Computed values

With r2SCAN+rVV10, we obtain for (C8H6O4)(C4H4N2) in #2 a hole effective mass along [100] of 0.81 m0 and a hole effective mass at 3° from the b axis of 9.4 m0. Calculations on TaWSe4 in #6 with r2SCAN+rVV10 yield an effective hole mass along a direction 2° from the a axis of 0.54 m0, a hole eff. mass (b direction) of 1.3 m0 and a mh* (2° from c*) of 5.3 m0. With r2SCAN+rVV10, we obtain for CuC10N2H6I4Br2 in #2 a hole effective mass at 12 degrees from the direction perpendicular to the bc plane of 3.2 m0, a hole band mass in a direction inclined at 17° to [001] of 15 m0 and a hole effective mass at 14° from the normal to the ac plane of 39 m0. With r2SCAN+rVV10, we obtain for AlAsS3 in C2/m a hole eff. mass (b direction) of 0.57 m0, a hole effective mass at 15 degrees from the direction perpendicular to the bc plane of 1.2 m0 and a hole band mass in a direction inclined at 15° to [001] of 8.1 m0. Calculations on SmDyS2I2 in Pmm2 with r2SCAN+rVV10 yield a hole effective mass along c of 0.75 m0, a hole effective mass along [100] of 1.1 m0 and a hole eff. mass (b direction) of 1.6 m0. Calculations on C12H6N2S3 in P-1 with r2SCAN+rVV10 yield a hole effective mass at 2° from [01−1] of 2.1 m0, a hole effective mass along [100] of 3.6 m0 and a hole effective mass at 17° from [111] of 15 m0. With r2SCAN+U, we obtain for RbUCl6 in #166 a hole effective mass in the ab plane of 35 m0. With r2SCAN+rVV10, we obtain for NiGeS3 in C2/m a hole effective mass at 6° from [10−1] of 1.4 m0, a hole eff. mass (b direction) of 3.1 m0 and a mh* (22° from c*) of 3.8 m0. With r2SCAN, we obtain for Na3Mg2H7 in #139 a hole effective mass in the ab plane of 1.0 m0 and a hole effective mass along c of 1.1 m0. Calculations on Sc3AsO7 in C2221 with r2SCAN yield a hole effective mass along [100] of 0.85 m0, a hole effective mass along c of 2.1 m0 and a hole eff. mass (b direction) of 2.7 m0. Calculations on SrTi2F10 in C2/c with r2SCAN yield a hole effective mass at 2° from [10−1] of 11 m0 and a hole eff. mass (b direction) of 31 m0. With r2SCAN+U, we obtain for Ni6OF11 in #38 a hole effective mass along c of 1.5 m0 and a hole effective mass along [100] of 1.5 m0.